Computed values

burnt lime in P63/mmc
functional: RPA@r²SCAN
ΔE relative to the B1 phase: 117.3 meV/atom